At the r2SCAN level, LuPb3 [Pm-3m] shows a magnetic moment per formula unit of 0.00 μB.
At the vdW-DF-cx level, CuMoBa2N [P4/mmm, no. 123] (remark: another spin order may be lower) shows a magnetic moment per formula unit of 1.45 μB.